niobium monoarsenide (NbAs) [P-6m2] was studied in r2SCAN, where its plasma energy equals 2.0 eV, its root mean square Fermi speed equals 0.38 ×10⁶ m/s, its coupling weighted logarithmic mean phonon energy equals 18 meV, its coupling weighted root mean square phonon energy equals 24 meV, its lambda times mean square phonon energy equals 46 meV² and its phonon energy below which half of lambda lies equals 23 meV.

Sr6LiMgIn4 [C2/m] (-1.5% uniaxial strain along [100]) was studied in HSE06, where its volume equals 34 Å³/atom.

Within r2SCAN, MnFeCoSi [F-43m] is found to have a permittivity at 633 nm (ε1) of 2.0 and a permittivity at 633 nm (ε2) of 24.

Within r²SCAN+rVV10, C₆H₁₆Cu₂F₄N₂O₆P₂ [P2₁/c] is found to have a mean Bader basin volume (N) of 12.0 Å³, a mean Bader basin volume (H) of 5.4 Å³, a mean Bader basin volume (Cu) of 9.9 Å³, a mean Bader basin volume (C) of 7.8 Å³, a mean Bader basin volume (P) of 2.8 Å³ and a mean Bader basin volume (O) of 14.9 Å³.

Pd₅IrMg₆ [Cmmm] was studied in r2SCAN, where its interband ε2 (3 eV) equals 7.5 and its interband ε2 (5 eV) equals 4.5.

InLaSe₂ [Amm2] was studied in r²SCAN + SOC (remark: The undoped crystal's own electrons and holes change the coefficient by 10 μV/K or more up to 10¹⁸ per cm³ at 300 K, up to 10¹⁹ at 600 K and up to 10²⁰ at 900 K, and the second set's often at heavier doping and lower temperature too. Those values hang on the gap, and on giving electrons and holes the same relaxation time. r2SCAN usually makes a gap too narrow. HSE06 gives these bands a gap of 0.32 eV), where its undoped conductivity over relaxation time (300 K) equals 0.050 ×10¹⁸ per Ω m s, its undoped conductivity over relaxation time (600 K) equals 0.84 ×10¹⁸ per Ω m s and its undoped conductivity over relaxation time (900 K) equals 2.7 ×10¹⁸ per Ω m s.

Interstitial hydrogen in ZnMgLa₂Te₅ [Cmc2₁] was studied in r²SCAN+rVV10 with HSE06 band edges, where its zero phonon line (hole capture at charge 0) equals 0.83 eV and its relaxation energy (hole capture at charge 0) equals 0.63 eV.

Within r²SCAN+rVV10, Rb₃CmP₂S₈ [P2₁] is found to have an other spins edge below the valence band top of 0.09 eV and an other spins edge above the conduction band bottom of 0.23 eV.

PtNiMo₂ [Pmm2] (3/3 superlattice) was studied in PBEsol, where its density of states within about 0.4 eV of the Fermi level equals 0.759 states/eV per atom.

The (101) face of Fe₂MnF₈ [I-42m] (film 4.3 angstroms in thickness) was studied in LDA+U (remark: not the ground state), where its largest spin moment on one atom equals 4.569 μB.

Within PBEsol, Nb2MoAs6 [C222] is found to have a density of states within about 0.2 eV of the Fermi level of 0.452 states/eV per atom.

AgAu2 [Cmcm] was studied in r2SCAN, where its nearest neighbours (Au–Au) equals 2.89 Å and its nearest neighbours (Ag–Au) equals 2.90 Å.

Sc5NiGa4 [P4/mmm] was studied in r2SCAN, where its resistivity times mean free path along worst axis equals 26.1 ×10⁻¹⁶ Ω m².

Na₂RbAsO₄ [I-42m] was studied in r2SCAN, where its electrons per atom (filled shells, O 2p) equals 5.1 and its band centre from the valence band top (filled shells, O 2p) equals -1.40 eV.

Within r²SCAN+rVV10, CH6Br3CaN3 [Pnma] is found to have an energy above hull of 24 meV/atom, a cohesive energy of 3.87 eV/atom and a density of 2.36 g/cm³.

Within phonons at Γ and the response to a field (r²SCAN+rVV10), Cu2HgSiTe3S [Cm] is found to have a static permittivity, as AMSET was given it of 16.4 and a polar phonon's effective energy of 12 meV.